Simulation summary

La2SbTe [No. 166] | r²SCAN | unit-cell volume (hexagonal axes): 417.8 Å³ | number of formula units Z: 3
YPd2Al3 [P6/mmm] | r²SCAN+SOC | unit-cell volume: 104.7 Å³ | number of formula units Z: 1
Ag2TeCl6 [No. 148] | r²SCAN+D3(BJ) | unit-cell volume (hexagonal axes, Z = 3): 680.8 Å³ | volume per atom: 25.21 Å³
LiCa2F5 [C2/c] | GGA-PBE | unit-cell volume: 391.0 Å³ | number of formula units Z: 4
FeCoNi6 [No. 225] | EAM (force field) | unit-cell volume: 352.0 Å³ | number of formula units Z: 4
AgAuGa8 [No. 21] | r²SCAN | unit-cell volume (Z = 2): 369.4 Å³ | volume per atom: 18.47 Å³
LiInRh4O8 [F-43m] | r²SCAN | unit-cell volume (56 atoms): 646.8 Å³ | volume per atom: 11.55 Å³
Mn3N [No. 182] | r²SCAN | unit-cell volume: 94.48 Å³ | number of atoms in the cell: 8 | volume per atom: 11.81 Å³
YSc3Sb3Te [No. 74] | r²SCAN | unit-cell volume: 856.0 Å³ | number of atoms in the cell: 32
Ti4Si5Ge3 [No. 8] | HSE | unit-cell volume: 353.1 Å³ | number of atoms in the cell: 24
Ca2ZnN [No. 63] | r²SCAN | unit-cell volume (16 atoms): 325.6 Å³
CuGaSeTe [No. 24] | r²SCAN+rVV10+SOC | unit-cell volume: 386.9 Å³ | number of formula units Z: 4